W2Ni2CS [Pmn21] / SevenNet-0 (machine-learned potential) / cell volume 141.6 Å³ / number of atoms in the cell 12
hexagonal NiSb / r2SCAN meta-GGA / cell volume (4 atoms) 68.48 Å³
Co2FeLa [C2/m, no. 12] / r2SCAN meta-GGA / cell volume 147.1 Å³ / number of atoms in the cell 8 / volume per atom 18.39 Å³
AlGa2In5N8 [P3m1, no. 156] / HSE06 hybrid DFT / cell volume 220.8 Å³ / number of formula units Z 1
PdCa2H4 [I4/mmm, no. 139] / DFT-LDA / cell volume 159.0 Å³ / number of formula units Z 2
Sn2SbI [P4/mmm, no. 123] / DFT (PBE) / cell volume (Z = 1) 134.8 Å³ / volume per atom 33.70 Å³
Ga3CoTm [Cmcm, no. 63] / DFT (PBE) / cell volume (Z = 4) 344.4 Å³ / volume per atom 17.22 Å³
Ga4NAs3 [Cm, no. 8] / DFT-LDA / cell volume 306.0 Å³ / number of atoms in the cell 16 / volume per atom 19.13 Å³